DFT results

According to PBE+D3, delafossite silver indium oxide [#166] ((0001)-plane biaxial strain: +2.4%) (remark: doubtful) has a hole conductivity effective mass (directional harmonic mean) of 1.462 mₑ. According to PBE, cubic Li₂O (lithium oxide) [#225] (under 2.5 GPa pressure) has a hole conductivity effective mass (directional harmonic mean) of 1.335 mₑ. According to PW91, rutile SnO2 [P42/mnm] has a hole conductivity effective mass (directional harmonic mean) of 1.432 mₑ. At the LDA level, rock salt strontium telluride [#225] shows a hole conductivity effective mass (directional harmonic mean) of 0.305 mₑ. At the LDA level, tetragonal TiSi₃C₄ [#115] ((001)-plane biaxial strain: -2%) shows a hole conductivity effective mass (directional harmonic mean) of 0.630 mₑ. According to PBEsol+D3(BJ), GaAlSb2 [P-4m2] (+2.4% biaxial strain in the (001) plane, other dimensions held) (remark: doubtful: the gap is so narrow that the bands may be inverted) has a hole conductivity effective mass (directional harmonic mean) of 0.072 mₑ. According to rev-vdW-DF2, rhombohedral TaNaN₂ [#166] ((11-20)-plane biaxial strain: -2.4%) has a hole conductivity effective mass (directional harmonic mean) of 0.374 mₑ. At the GLLB-SC level, rhombohedral AgNO₃ (silver nitrate) [#167] shows a hole conductivity effective mass (directional harmonic mean) of 2.371 mₑ. According to PBEsol, monoclinic SnSi₄Ge₅ [#8] (uniaxial strain ∥ [001]: +2.4%) (remark: doubtful: the gap is so narrow that the bands may be inverted) has a hole conductivity effective mass (directional harmonic mean) of 0.096 mₑ. Experimentally, GeTe (R3m) has a hole mass of 0.3 m_e (2e+20 carriers per cm³, density-of-states). According to GLLB-SC, rhombohedral germanium telluride ((0001)-plane biaxial strain: +2%) has a hole conductivity effective mass (directional harmonic mean) of 0.254 mₑ. According to LDA (VWN), zinc-blende AlP [F-43m] (+3% biaxial strain in the (001) plane) has a hole conductivity effective mass (directional harmonic mean) of 0.323 mₑ. According to TPSS, trigonal TiSiC₂ [#156] has a hole conductivity effective mass (directional harmonic mean) of 0.378 mₑ. At the rev-vdW-DF2 level, monoclinic Sn₄SSeTe₂ [#6] shows a hole conductivity effective mass (directional harmonic mean) of 0.175 mₑ. At the optB88-vdW level, rorisite (CaFCl) ((001)-plane biaxial strain: -1.5%) (remark: doubtful) shows a hole conductivity effective mass (directional harmonic mean) of 1.553 mₑ. At the TPSS level, orthorhombic InCuClBr [#38] (remark: doubtful) shows a hole conductivity effective mass (directional harmonic mean) of 0.952 mₑ. Experimentally, SiC (F-43m) has a hole mass of 0.45 m_e (3C). According to WC, 3C-silicon carbide has a hole conductivity effective mass (directional harmonic mean) of 0.501 mₑ. At the r2SCAN level, trigonal HfSiC₂ [#156] shows a hole conductivity effective mass (directional harmonic mean) of 0.855 mₑ. According to PBEsol, tetragonal AlGa₂As₃ [#119] has a hole conductivity effective mass (directional harmonic mean) of 0.126 mₑ. At the PBEsol level, defect chalcopyrite cadmium gallium selenide shows a hole conductivity effective mass (directional harmonic mean) of 0.273 mₑ. As measured, unstrained PbSe (Fm-3m) has a hole mass of 0.34 m_e (weighted average). According to PBE, rock-salt PbSe [Fm-3m] (+3.6% uniaxial strain along [001], other dimensions held) has a hole conductivity effective mass (directional harmonic mean) of 0.139 mₑ, an E_strained − E_unstrained of 11.69 meV/atom and a uniaxial stress σ (positive in tension) of 3.289 GPa. According to PW91, Na4Cl3Br [P4/mmm] has a hole conductivity effective mass (directional harmonic mean) of 0.874 mₑ. According to LDA, trigonal Be₂CaP₂ [#164] has a hole conductivity effective mass (directional harmonic mean) of 0.254 mₑ. According to GLLB-SC, Ba2ZnWO6 [Fm-3m] has a hole conductivity effective mass (directional harmonic mean) of 0.903 mₑ. According to LDA, Al4P2AsSb [Cm] has a hole conductivity effective mass (directional harmonic mean) of 0.259 mₑ. As measured, Cu2O (Pn-3m) at ambient pressure has a hole mass of 0.56 m_e. At the r2SCAN level, cubic Cu₂O (cuprous oxide) [#224] (under 8 GPa pressure) shows a hole conductivity effective mass (directional harmonic mean) of 0.359 mₑ. According to GLLB-SC, tetragonal SnHfS₄ [#82] has a hole conductivity effective mass (directional harmonic mean) of 1.115 mₑ. According to GLLB-SC, wurtzite SiGe [#186] ((0001)-plane biaxial strain: -1.6%) has a hole conductivity effective mass (directional harmonic mean) of 0.202 mₑ. According to PBE, SnSi7C8 [Cm] (-1.5% uniaxial strain along [001]) has a hole conductivity effective mass (directional harmonic mean) of 0.758 mₑ, an E_strained − E_unstrained of 3.261 meV/atom and a uniaxial stress σ (positive in tension) of -6.197 GPa. At the r2SCAN level, CaO (calcium oxide) shows a hole conductivity effective mass (directional harmonic mean) of 0.876 mₑ. According to PBEsol+D3(BJ), K2ClBr [R-3m] has a hole conductivity effective mass (directional harmonic mean) of 1.465 mₑ. At the PBE level, akimotoite (magnesium metasilicate) (under 9 GPa pressure) (remark: doubtful) shows a hole conductivity effective mass (directional harmonic mean) of 2.415 mₑ. According to PBEsol, defect chalcopyrite HgGa2Te4 [I-4] has a hole conductivity effective mass (directional harmonic mean) of 0.145 mₑ, a Hill shear modulus of 17.69 GPa, a VRH-averaged elastic modulus E of 44.57 GPa, a C11 of 45.26 GPa and a C12 of 19.51 GPa.